Calculated properties

Task: estimate the r²SCAN+rVV10 result for the cesium copper vanadium sulfide CsCu2VS4 (space group Pma2, #28).
Answer: total magnetic moment per formula unit 0.00 μ_B